crystal & symmetry & functional & result \\
\hline
Pb3BiV3O12 & Cc & HSEsol & conventional cell volume (Z = 4) 1227 Å³ \\
Fe$_{4}$GaS$_{8}$ & F$\bar{4}$3m & DFT (r2SCAN) & conventional cell volume 879.3 Å³; number of formula units Z 4 \\